{"formula": "Mn15O16", "sg": "Pmm2", "xc": "r2SCAN+U", "unit cell volume [Å³]": 694.4, "number of formula units Z": 2}
{"formula": "Mg2HfTiO6", "sg": "R3", "xc": "r2SCAN+U", "unit cell volume (hexagonal axes, 30 atoms) [Å³]": 325.2, "volume per atom [Å³]": 10.84}
{"formula": "CuPt-ordered InAlP2", "sg": "R3m", "xc": "DFT (r2SCAN)", "unit cell volume (hexagonal axes) [Å³]": 275.7, "number of formula units Z": 3}
{"formula": "Gd8IrTa7O32", "sg": "C2", "xc": "DFT (r2SCAN)", "unit cell volume [Å³]": 1213, "number of formula units Z": 2}
{"formula": "iron(II) sulfide", "sg": "P6_3/mmc", "xc": "DFT (r2SCAN)", "unit cell volume [Å³]": 48.88, "number of atoms in the cell": 4}
{"formula": "Ba16Hf3Ti12SiO48", "sg": "I4mm", "xc": "hybrid DFT (HSE06)", "unit cell volume (160 atoms) [Å³]": 2091}
{"formula": "CuAl2-type Ta2Ni", "sg": "I4/mcm", "xc": "MACE-MPA-0 (machine-learned potential)", "unit cell volume (12 atoms) [Å³]": 188.9}
{"formula": "Nb2CoB2", "sg": "P4/mbm", "xc": "DFT (r2SCAN)", "unit cell volume (10 atoms) [Å³]": 113.3}